First-principles data

r2SCAN meta-GGA run on aluminum antimonate in P2/c finished: aa component of the lattice thermal conductivity tensor at room temperature (BTE with r2SCAN force constants) = 25.59 W/m-K, lattice thermal conductivity along the b axis at room temperature (BTE, r2SCAN) = 21.05 W/m-K, κ_L,c(300 K) from DFT (r2SCAN) + phonon BTE = 26.50 W/m-K, κ-weighted median phonon MFP (r2SCAN, BTE, 300 K) = 101.8 nm, direction-averaged phonon thermal conductivity of the isotopically pure crystal at room temperature from the Boltzmann transport equation with r2SCAN = 24.56 W/m-K, proportion of heat-carrying phonon scattering due to four-phonon interactions in an r2SCAN BTE calculation at room temperature = 1.6 %
r2SCAN meta-GGA run on NdBi2O4Cl in P4/mmm finished: aa component of the lattice thermal conductivity tensor at room temperature (BTE with r2SCAN force constants) = 8.00 W/m-K, lattice thermal conductivity along the b axis at room temperature (BTE, r2SCAN) = 8.00 W/m-K, κ_L,c(300 K) from DFT (r2SCAN) + phonon BTE = 1.10 W/m-K, κ-weighted median phonon MFP (r2SCAN, BTE, 300 K) = 23.2 nm, direction-averaged phonon thermal conductivity of the isotopically pure crystal at room temperature from the Boltzmann transport equation with r2SCAN = 5.73 W/m-K, 4-phonon to total scattering rate ratio τ_4ph⁻¹/τ_tot⁻¹ for heat-carrying modes at room temperature (r2SCAN) = 11.7 %
r2SCAN meta-GGA run on AcAs in Fm-3m finished: aa component of the lattice thermal conductivity tensor at room temperature (BTE with r2SCAN force constants) = 10.10 W/m-K, lattice thermal conductivity along the b axis at room temperature (BTE, r2SCAN) = 10.10 W/m-K, κ_L,c(300 K) from DFT (r2SCAN) + phonon BTE = 10.10 W/m-K, κ-weighted median phonon MFP (r2SCAN, BTE, 300 K) = 49.1 nm, direction-averaged phonon thermal conductivity of the isotopically pure crystal at room temperature from the Boltzmann transport equation with r2SCAN = 10.10 W/m-K, proportion of heat-carrying phonon scattering due to four-phonon interactions in an r2SCAN BTE calculation at room temperature = 11.9 %
r²SCAN+rVV10 run on ZnInAsTe in R3m finished: aa component of the lattice thermal conductivity tensor at room temperature (BTE with r2SCAN force constants) = 13.14 W/m-K, lattice thermal conductivity along the b axis at room temperature (BTE, r2SCAN) = 13.14 W/m-K, κ_L,c(300 K) from DFT (r2SCAN) + phonon BTE = 10.56 W/m-K, κ-weighted median phonon MFP (r2SCAN, BTE, 300 K) = 201.3 nm, direction-averaged phonon thermal conductivity of the isotopically pure crystal at room temperature from the Boltzmann transport equation with r2SCAN = 12.47 W/m-K, proportion of heat-carrying phonon scattering due to four-phonon interactions in an r2SCAN BTE calculation at room temperature = 15.2 %
r2SCAN meta-GGA run on Mg4GeSi in R-3m finished: aa component of the lattice thermal conductivity tensor at room temperature (BTE with r2SCAN force constants) = 7.14 W/m-K, lattice thermal conductivity along the b axis at room temperature (BTE, r2SCAN) = 7.14 W/m-K, κ_L,c(300 K) from DFT (r2SCAN) + phonon BTE = 6.41 W/m-K, κ-weighted median phonon MFP (r2SCAN, BTE, 300 K) = 24.4 nm, direction-averaged phonon thermal conductivity of the isotopically pure crystal at room temperature from the Boltzmann transport equation with r2SCAN = 7.24 W/m-K, proportion of heat-carrying phonon scattering due to four-phonon interactions in an r2SCAN BTE calculation at room temperature = 5.6 %
r²SCAN+rVV10 run on orthorhombic magnesium silicon nitride in Pna21 finished: aa component of the lattice thermal conductivity tensor at room temperature (BTE with r2SCAN force constants) = 54.43 W/m-K, lattice thermal conductivity along the b axis at room temperature (BTE, r2SCAN) = 62.61 W/m-K, κ_L,c(300 K) from DFT (r2SCAN) + phonon BTE = 61.73 W/m-K, κ-weighted median phonon MFP (r2SCAN, BTE, 300 K) = 221.0 nm, direction-averaged phonon thermal conductivity of the isotopically pure crystal at room temperature from the Boltzmann transport equation with r2SCAN = 62.46 W/m-K, proportion of heat-carrying phonon scattering due to four-phonon interactions in an r2SCAN BTE calculation at room temperature = 2.1 % [experimental value: thermal conductivity = 23 W/(m K) (ceramic, 300 K)]
r2SCAN meta-GGA run on zinc blende magnesium sulfide finished: aa component of the lattice thermal conductivity tensor at room temperature (BTE with r2SCAN force constants) = 43.36 W/m-K, lattice thermal conductivity along the b axis at room temperature (BTE, r2SCAN) = 43.36 W/m-K, κ_L,c(300 K) from DFT (r2SCAN) + phonon BTE = 43.36 W/m-K, κ-weighted median phonon MFP (r2SCAN, BTE, 300 K) = 66.2 nm, direction-averaged phonon thermal conductivity of the isotopically pure crystal at room temperature from the Boltzmann transport equation with r2SCAN = 46.05 W/m-K, 4-phonon to total scattering rate ratio τ_4ph⁻¹/τ_tot⁻¹ for heat-carrying modes at room temperature (r2SCAN) = 11.7 %
r2SCAN meta-GGA run on LaTmO3 in Pnma finished: aa component of the lattice thermal conductivity tensor at room temperature (BTE with r2SCAN force constants) = 2.77 W/m-K, lattice thermal conductivity along the b axis at room temperature (BTE, r2SCAN) = 2.78 W/m-K, κ_L,c(300 K) from DFT (r2SCAN) + phonon BTE = 2.76 W/m-K, κ-weighted median phonon MFP (r2SCAN, BTE, 300 K) = 38.1 nm, direction-averaged phonon thermal conductivity of the isotopically pure crystal at room temperature from the Boltzmann transport equation with r2SCAN = 2.77 W/m-K, proportion of heat-carrying phonon scattering due to four-phonon interactions in an r2SCAN BTE calculation at room temperature = 18.9 %